tetragonal Na$_2$RaSiO$_4$ (I$\bar{4}$2m) | r2SCAN | first-step mass uptake from ice: 2.0 %